DFT results

Task: estimate the r²SCAN result for Pt5Se4 (P2_1/c, No. 14).
Answer: modulus of rigidity (G) 54 GPa and Young's modulus 143 GPa